Simulation summary

Task: estimate the LC-ωPBE result for NaLi2MoF6 (R-3, no. 148) (-3% [0001] uniaxial strain).
Answer: lowest zone-centre optic mode frequency (negative when imaginary) 115.7 cm⁻¹